Computed values

Calculations on ZrSiTe4 in #36 with r2SCAN+rVV10 yield an effective mass of electrons in the layer plane of 0.43 m_e, an electron density-of-states effective mass of 0.80 m_e, a NC (300 K) of 1.8e+19 cm⁻³, an energy separation between the two lowest conduction bands of 0.00 eV, a mh of 0.58 m_e and a hole effective mass parallel to the layers of 0.56 m_e.

With r2SCAN meta-GGA, we obtain for CsHf2(PO4)3 in R-3c (at 600 K) a 50% thermal conductivity accumulation frequency at 100 nm grain size of 64 1/cm and a 90% thermal conductivity accumulation frequency at 100 nm grain size of 202 1/cm.

Calculations on Ga5PAs4 in I-4m2 with GFN1-xTB (tight binding) yield a frequency of the lowest Γ-point optical mode (negative values denote imaginary frequencies) of 51.51 1/cm.

Calculations on Sr2ZnBiSb in P21/m with r2SCAN+rVV10 yield a solar-weighted absorptance of an optically thick sample of 61 %, a VLT (10 nm film) of 30 %, a spectral width of the hyperbolic regime of 0.00 eV and an average interband dielectric loss factor ε″ over the 800–2500 nm band of 4.0.